Simulation summary

Cu6 In1 (space group P6$_3$/m, no. 176) by DFT (r2SCAN) -> net magnetisation 0.00 μB per formula unit
Cd1 F2 H6 N2 (space group C2/m, no. 12) by r²SCAN+D4 -> net magnetisation per formula unit 0.00 Bohr magnetons
Al2 Ru1 Si1 (space group P6$_3$/mmc, no. 194) by DFT (r2SCAN) -> net magnetisation 0.00 μB per formula unit
PbGd2TiO6 (space group Cmc21) by DFT (r2SCAN) -> total spin moment 0.00 μB/formula unit